DFT results

Formula; Space group; Theory; Result; lab value
PbICl; Pnma; r²SCAN+rVV10; "G 12.1 GPa; modulus of elasticity in tension 31.2 GPa; lateral contraction ratio ν 0.29; ρ_calc 6.79 g/cm^3; inverse volume compressibility 20.5 GPa; A_U 3.6"; -
ordered Ba0.8Sr0.2F2; I4/m; r2SCAN; "G 26.8 GPa; modulus of elasticity in tension 70.5 GPa; lateral contraction ratio ν 0.31; ρ_calc 4.81 g/cm^3; inverse volume compressibility 63.2 GPa; A_U 0.00"; -
La2Ga6Al intermetallic; P-3m1; r2SCAN; "G 47 GPa; modulus of elasticity in tension 117 GPa"; -
Fe3O2(BO3) ludwigite; Pbam; r²SCAN+U; "G 63 GPa; modulus of elasticity in tension 167 GPa"; -
Ca7Pd2Ag2; Imm2; r2SCAN; "G 13.8 GPa; modulus of elasticity in tension 36.5 GPa; lateral contraction ratio ν 0.32; ρ_calc 3.74 g/cm^3; inverse volume compressibility 34.4 GPa; A_U 0.82"; -
InOF; Fddd; r2SCAN; "G 64.2 GPa; modulus of elasticity in tension 170 GPa; lateral contraction ratio ν 0.32; ρ_calc 6.57 g/cm^3; inverse volume compressibility 158 GPa; A_U 0.34"; density = 6.6 g/cm³
barium palladium tin germanide (Ba2Pd4SnGe3); P-4m2; r2SCAN; "G 25.6 GPa; modulus of elasticity in tension 69.4 GPa; lateral contraction ratio ν 0.36; ρ_calc 7.87 g/cm^3; inverse volume compressibility 80.1 GPa; A_U 0.91"; -
thallium barium chromium oxide (Tl2BaCr2O8); R-3m; r2SCAN; "G 11.2 GPa; modulus of elasticity in tension 31.0 GPa; lateral contraction ratio ν 0.38; ρ_calc 6.08 g/cm^3; inverse volume compressibility 43.1 GPa; A_U 1.3"; -
nickel palladium telluride (Ni2Pd7Te); P-3; PBEsol; "G 44 GPa; modulus of elasticity in tension 123 GPa"; -
Li2BaFeAlAs2P; Pmmn; r2SCAN; "G 38 GPa; modulus of elasticity in tension 92 GPa"; -
Ni4(PO4)3; P21/c; r²SCAN+U; "G 58 GPa; modulus of elasticity in tension 144 GPa"; -
SrCu(TeO3)2; C2/c; r2SCAN; "G 22.5 GPa; modulus of elasticity in tension 58.5 GPa; lateral contraction ratio ν 0.30; ρ_calc 5.04 g/cm^3; inverse volume compressibility 45.5 GPa; A_U 1.5"; -
ordered InSb0.125As0.875; F-43m; r2SCAN; "G 28 GPa; modulus of elasticity in tension 71 GPa"; -
HgCdAsP3; C2; r²SCAN+rVV10; "G 23 GPa; modulus of elasticity in tension 60 GPa"; -
YMgAu2Al2 intermetallic; P-3m1; r2SCAN; "G 43.5 GPa; modulus of elasticity in tension 113 GPa; lateral contraction ratio ν 0.30; ρ_calc 8.01 g/cm^3; inverse volume compressibility 88.0 GPa; A_U 0.40"; -
Cs2NaAs; P63/mmc; r²SCAN+rVV10; "G 8 GPa; modulus of elasticity in tension 21 GPa"; -
Hf3Ti3C2N3; Cm; PBEsol; "G 152 GPa; modulus of elasticity in tension 373 GPa"; -
BaMnS3; Pnma; r2SCAN; "G 18.5 GPa; modulus of elasticity in tension 48.9 GPa; lateral contraction ratio ν 0.32; ρ_calc 4.25 g/cm^3; inverse volume compressibility 45.0 GPa; A_U 1.9"; -
bismuth copper manganese oxide (Bi2CuMnO6); C2; r²SCAN+U; "G 42.0 GPa; modulus of elasticity in tension 112 GPa; lateral contraction ratio ν 0.34; ρ_calc 8.76 g/cm^3; inverse volume compressibility 106 GPa; A_U 2.4"; -
Y2NiIr intermetallic; Amm2; r2SCAN; "G 34.2 GPa; modulus of elasticity in tension 91.8 GPa; lateral contraction ratio ν 0.34; ρ_calc 8.54 g/cm^3; inverse volume compressibility 96.1 GPa; A_U 0.52"; -
calcium zinc germanide (Ca2ZnGe2); C2/m; r2SCAN; "G 41 GPa; modulus of elasticity in tension 99 GPa"; -
PaRu2 intermetallic; Cmmm; r2SCAN; "G 35 GPa; modulus of elasticity in tension 100 GPa"; -
thulium telluride (TmTe3); Cmcm; r²SCAN+rVV10; "G 24.7 GPa; modulus of elasticity in tension 63.1 GPa; lateral contraction ratio ν 0.28; ρ_calc 7.83 g/cm^3; inverse volume compressibility 42.1 GPa; A_U 2.2"; -
InCr(BO3)2; R-3; r²SCAN+U; "G 96.5 GPa; modulus of elasticity in tension 248 GPa; lateral contraction ratio ν 0.29; ρ_calc 4.94 g/cm^3; inverse volume compressibility 185 GPa; A_U 0.72"; -
tantalum niobium boride (TaNb2B2); P4/mbm; r2SCAN; "G 186 GPa; modulus of elasticity in tension 450 GPa; lateral contraction ratio ν 0.21; ρ_calc 10.2 g/cm^3; inverse volume compressibility 255 GPa; A_U 0.05"; -
Ti3Rh2Cu intermetallic; Cmmm; r2SCAN; "G 46.3 GPa; modulus of elasticity in tension 128 GPa; lateral contraction ratio ν 0.38; ρ_calc 7.84 g/cm^3; inverse volume compressibility 185 GPa; A_U 1.5"; -
rhodium iridium sulfide (Rh2IrS6); C2/m; r2SCAN; "G 72.1 GPa; modulus of elasticity in tension 181 GPa; lateral contraction ratio ν 0.25; ρ_calc 6.66 g/cm^3; inverse volume compressibility 115 GPa; A_U 0.59"; -
bismuth nickel oxide (BiNiO3); P2_1/c; r2SCAN; "G 69 GPa; modulus of elasticity in tension 179 GPa"; -
titanium gold carbide (Ti2AuC); Cmcm; r2SCAN; "G 68.0 GPa; modulus of elasticity in tension 181 GPa; lateral contraction ratio ν 0.33; ρ_calc 9.21 g/cm^3; inverse volume compressibility 175 GPa; A_U 1.6"; -
ZnSeO3; Pnma; r2SCAN; "G 46.4 GPa; modulus of elasticity in tension 119 GPa; lateral contraction ratio ν 0.29; ρ_calc 5.57 g/cm^3; inverse volume compressibility 94.1 GPa; A_U 0.07"; ZnSeO3 (orthorhombic): density = 4.75 g/cm³ (calculated from X-ray cell)
Fe2Ga4Al intermetallic; P4/mbm; r2SCAN; "G 53 GPa; modulus of elasticity in tension 136 GPa"; -
BeScAlTiO6; Pna2_1; r2SCAN; "G 112 GPa; modulus of elasticity in tension 286 GPa"; -